{"formula": "Nb3V4Sn2", "sg": "P-3m1", "case": "119Sn Mössbauer spectrum", "xc": "r2SCAN", "isomer shift at Sn nuclei (CaSnO3 or SnO2 standard) [mm/s]": 1.34, "quadrupolar splitting for Sn [mm/s]": 0.05, "electric field gradient (EFG) Vzz at tin nuclei [×10²¹ V/m²]": -0.61, "Sn-site field-gradient asymmetry parameter": 0.00}
{"formula": "Ba7InV16O40(SeO3)8", "sg": "Pmn21", "xc": "r2SCAN", "E_f [eV/atom]": -2.27}
{"formula": "BaGeAs2", "sg": "I-42d", "xc": "r2SCAN+rVV10 and r2SCAN", "11 component of the elastic stiffness tensor in Voigt notation [GPa]": 98.8, "12 component of the elastic stiffness tensor in Voigt notation [GPa]": 47.7, "13 component of the elastic stiffness tensor in Voigt notation [GPa]": 27.4, "33 component of the elastic stiffness tensor in Voigt notation [GPa]": 49.4, "44 component of the elastic stiffness tensor in Voigt notation [GPa]": 18.3, "66 component of the elastic stiffness tensor in Voigt notation [GPa]": 26.2}
{"formula": "Ni3W on amorphous SiO2", "xc": "r2SCAN with HSE06 band edges", "remark": "a learned potential made the glass; doubtful", "hole Schottky barrier [eV]": 4.96}
{"formula": "Ag6Mo10O33", "sg": "P-1", "case": "self-trapped hole", "xc": "r2SCAN", "polaron binding energy [eV]": 0.72, "height of the level above the top of the valence band [eV]": 1.37, "lattice distortion energy [eV]": 0.65}
{"formula": "HfGeSi", "sg": "Cmcm", "xc": "PBEsol", "crystallographic density Dx [g cm⁻³]": 9.28, "decomposition energy (negative if stable) [meV atom⁻¹]": 10, "D(EF) [per eV per atom]": 0.23}
{"formula": "Zr2Ti3Al3", "sg": "F222", "xc": "MACE-MPA-0 (machine-learned potential)", "E_f [eV/atom]": -0.30}
{"formula": "WRu3CoSi5", "sg": "P4mm", "case": "-1.2% biaxial strain in the (001) plane", "xc": "r2SCAN+rVV10", "volume per atom [Å^3/atom]": 12.1}
{"formula": "SnTb2S5", "sg": "Pbam", "xc": "r2SCAN", "E_f [eV/atom]": -1.68}
{"formula": "CdSn2As2", "sg": "R-3m", "case": "(01-12) surface, ending in Sn over As", "xc": "r2SCAN+rVV10", "specific surface energy [J m-2]": 0.62}
{"formula": "RuNi2Ti3", "sg": "P4/mmm", "case": "99Ru Mössbauer effect", "xc": "r2SCAN", "Ru Mössbauer shift δ (w.r.t. Ru metal) [mm/s]": 0.10, "signed quadrupole coupling constant (QCC) of Ru [mm/s]": 0.14, "electric field gradient (EFG) Vzz at ruthenium nuclei [×10²¹ V/m²]": 1.87, "Ru-site field-gradient asymmetry parameter": 0.00}
{"formula": "GaN–amorphous La0.7Zn0.3O1.16N0.13 interface", "xc": "r2SCAN with hybrid band edges", "remark": "a learned potential made the glass; this method failed a lab check: barrier for electrons", "conduction-band offset ΔEc (barrier for electrons) [eV]": 1.162}
{"formula": "Rh5Sr2Ge4", "sg": "Fmmm", "xc": "r2SCAN", "11 component of the elastic stiffness tensor in Voigt notation [GPa]": 222, "12 component of the elastic stiffness tensor in Voigt notation [GPa]": 56.3, "13 component of the elastic stiffness tensor in Voigt notation [GPa]": 97.4, "22 component of the elastic stiffness tensor in Voigt notation [GPa]": 148, "23 component of the elastic stiffness tensor in Voigt notation [GPa]": 90.9, "33 component of the elastic stiffness tensor in Voigt notation [GPa]": 201}
{"formula": "NbSb3P6O24", "sg": "R3", "xc": "r2SCAN", "11 component of the elastic stiffness tensor in Voigt notation [GPa]": 99.7, "12 component of the elastic stiffness tensor in Voigt notation [GPa]": 41.2, "13 component of the elastic stiffness tensor in Voigt notation [GPa]": 48.3, "33 component of the elastic stiffness tensor in Voigt notation [GPa]": 87.5, "44 component of the elastic stiffness tensor in Voigt notation [GPa]": 45.2, "14 component of the elastic stiffness tensor in Voigt notation [GPa]": -14.4}
{"formula": "indium gallium zinc oxide", "sg": "P2/m", "case": "oxygen vacancy complexed with aluminum at the zinc position, ordered alloy", "xc": "HSE06", "metastable charge-state transition level (2+/3+) referenced to the VBM [eV]": 2.46, "metastable charge-state transition level (2+/3+) under the CBM [eV]": 0.52, "metastable charge-state transition level (+/2+) referenced to the VBM [eV]": 2.16, "metastable charge-state transition level (+/2+) under the CBM [eV]": 0.82}
{"formula": "HfNbCSn", "sg": "P-6m2", "xc": "PBEsol", "intrinsic resistivity at 300 K [μΩ-cm]": 33.1}
{"formula": "NiLiF3", "sg": "R-3", "case": "neutral nickel on the lithium site, 40-atom simulation cell", "xc": "WC", "remark": "doubtful: the moment doesn't fit the electron count, so bands are partly filled on this k-mesh", "total magnetic moment per cell [μB]": 1.526, "largest atomic spin magnetic moment [μB]": 1.593}
{"formula": "Ga3CuAs2Se2", "sg": "P-4m2", "case": "free carriers (electrons)", "xc": "r2SCAN with spin–orbit coupling", "remark": "The undoped crystal's own electrons and holes change the coefficient by 10 μV/K or more up to 10¹⁸ per cm³ at 600 K and up to 10¹⁹ at 900 K, and the second set's often at heavier doping and lower temperature too. Those values hang on the gap, and on giving electrons and holes the same relaxation time. r2SCAN usually makes a gap too narrow. HSE06 gives these bands a gap of 0.91 eV", "peak τ-scaled power factor σS²/τ at 300 K [×10¹⁰ W/(m K² s)]": 3.1, "peak τ-scaled power factor σS²/τ at 600 K [×10¹⁰ W/(m K² s)]": 12, "peak τ-scaled power factor σS²/τ at 900 K [×10¹⁰ W/(m K² s)]": 26}
{"formula": "Fe2P3S", "sg": "Pm", "xc": "r2SCAN", "bulk modulus B0 [GPa]": 160}
{"formula": "AlInSc2N4", "sg": "P3m1", "xc": "r2SCAN", "remark": "without LO-TO splitting", "highest optical phonon frequency at Γ [cm⁻¹]": 747}
{"formula": "Ta2LaGe2", "sg": "I4/mmm", "xc": "PET-OMAD-S (machine-learned potential)", "polycrystalline shear modulus in the Voigt-Reuss-Hill approximation [GPa]": 48.17, "aggregate Young's modulus Y (VRH) [GPa]": 126.4, "single-crystal elastic constant C11 [GPa]": 157.6, "single-crystal elastic constant C12 [GPa]": 141.9, "single-crystal elastic constant C13 [GPa]": 55.09, "single-crystal elastic constant C33 [GPa]": 195.7}
{"formula": "Sn6V6Y", "sg": "P6/mmm", "xc": "r2SCAN", "E_f [eV/atom]": -0.26}
{"formula": "NiGaCr4Se8", "sg": "F-43m", "xc": "r2SCAN", "average on-site harmonic force constant for nickel [N/m]": 101, "average on-site harmonic force constant for gallium [N/m]": 135, "average on-site harmonic force constant for chromium [N/m]": 163, "average on-site harmonic force constant for selenium [N/m]": 141}
{"formula": "Ga3MnZr4", "sg": "Pmm2", "xc": "r2SCAN", "Zr 4d PDOS per atom integrated over occupied states": 3.0, "centroid of the occupied Zr 4d PDOS (EF = 0) [eV]": -1.53, "Mn 3d PDOS per atom integrated over occupied states": 5.6, "centroid of the occupied Mn 3d PDOS (EF = 0) [eV]": -2.74, "Ga 4s PDOS per atom integrated over occupied states": 1.1, "centroid of the occupied Ga 4s PDOS (EF = 0) [eV]": -6.64}
{"formula": "TaPt3", "sg": "Pm-3m", "xc": "PET-OMat-S (machine-learned potential)", "lowest optical-branch frequency at the BZ center (negative for an imaginary mode) [cm⁻¹]": 94.44}
{"formula": "RuHfI6", "sg": "P-31m", "xc": "r2SCAN+rVV10", "energy above the ground-state hull [meV atom⁻¹]": 0.0, "cohesive energy (E_coh) [eV/atom]": 3.45, "crystallographic density Dx [g cm⁻³]": 6.06, "DFT+SOC formation energy [eV/atom]": -0.673}
{"formula": "Gd2Hf2O7", "sg": "Fd-3m", "xc": "r2SCAN shifted to the HSE06 gap", "direct absorption onset at α = 10 μm⁻¹ [eV]": 5.99, "direct contribution to the absorption coefficient at 589 nm [per μm]": 0.00, "ideal solar cell efficiency for a 0.5 μm thick absorber with direct absorption only [%]": 0.0}
{"formula": "Al2Pd2La", "sg": "I4/mmm", "xc": "r2SCAN", "density of states at the Fermi level [per eV per atom]": 0.70}
{"formula": "LiIrB", "sg": "Fddd", "case": "(111) surface", "xc": "the study of adsorption in HSE06 (starting from r2SCAN's structures)", "remark": "on one of two sides that nearly tie", "E_ads(H) from HSE06 [eV]": -1.38, "difference in adsorption energies (H minus S) at the HSE06 level [eV]": 1.11}
{"formula": "α-dilanthanum trisulfide", "case": "free carriers (electrons)", "xc": "r2SCAN with spin–orbit coupling", "S (600 K, doping 1e+18 cm⁻³) [μV K⁻¹]": -492, "S (600 K, doping 1e+19 cm⁻³) [μV K⁻¹]": -297, "S (600 K, doping 1e+20 cm⁻³) [μV K⁻¹]": -121}
{"formula": "amorphous AlMgON (30.5 at.% Al, 14.4 at.% Mg, 45.2 at.% O and 9.9 at.% N)", "xc": "r2SCAN+rVV10", "remark": "a learned potential made the glass", "dens. [g cm⁻³]": 3.047, "Young's modulus [GPa]": 153.603, "cation coordination number (mean)": 4.420, "average nearest-neighbor bond length [angstrom]": 1.894, "E_form [eV/atom]": -2.764}
{"formula": "ordered Mg0.5Zn0.5Se", "sg": "Cm", "case": "vanadium at the magnesium position, Wyck. 2a, frac. coords. 0.25 0 0.74", "xc": "r2SCAN+rVV10 with HSE06 band edges", "charge-state transition level (0/+) referenced to the VBM [eV]": 1.73, "charge-state transition level (0/+) under the CBM [eV]": 1.26}